Formula	Symmetry	Functional	Result
Mn4F15	C2	r²SCAN+rVV10	conventional cell volume 445.7 Å³; number of atoms in the cell 38
C3Si	P3m1, trigonal	Tersoff (force field)	unit cell volume 35.05 Å³; number of formula units Z 1; volume per atom 8.761 Å³